Computed values

DFT-PBE predicts that Cr2ReO6 [No. 136] has a crystallographic density D_x of 6.92 g cm⁻³, a formation energy with respect to competing phases of 38 meV atom⁻¹ and a cohesive energy (E_coh) of 5.67 eV/atom.
r2SCAN+rVV10 gives TlPb2SbTe4 [No. 65] a crystallographic density D_x of 7.70 g cm⁻³, a formation energy with respect to competing phases of 3 meV atom⁻¹ and a cohesive energy (E_coh) of 3.03 eV/atom.
r2SCAN+D3 gives Cd(OH)2 [P31m] a crystallographic density D_x of 4.89 g cm⁻³ and a formation energy with respect to competing phases of 40 meV atom⁻¹. When Cd(OH)2 (trigonal, P-3m1) is measured, the density is 4790 kg/m³ (288 K).
r2SCAN+D4 gives LiBi3O6 [No. 146] a crystallographic density D_x of 8.68 g cm⁻³ and a formation energy with respect to competing phases of 48 meV atom⁻¹.
DFT-r2SCAN predicts that NdMnO3 [Pnma] has a crystallographic density D_x of 6.97 g cm⁻³, a formation energy with respect to competing phases of -56 meV atom⁻¹ and an electronic density of states at the Fermi level N(E_F) of 0.10 per eV per atom.
DFT-r2SCAN predicts that MgTiAu2 [No. 225] has a crystallographic density D_x of 11.30 g cm⁻³, a formation energy with respect to competing phases of 42 meV atom⁻¹, a cohesive energy (E_coh) of 3.81 eV/atom and an electronic density of states at the Fermi level N(E_F) of 0.62 per eV per atom.
r2SCAN+U predicts that lithium iron(III) oxide [No. 122] has a crystallographic density D_x of 3.58 g cm⁻³ and a formation energy with respect to competing phases of 23 meV atom⁻¹. When LiFeO2 (cubic, Fm-3m) is measured, the density is 4.368 g/cm³ (single crystal).
r2SCAN+rVV10 gives RbAlTi2O6 [No. 63] a crystallographic density D_x of 3.80 g cm⁻³ and a cohesive energy (E_coh) of 6.35 eV/atom.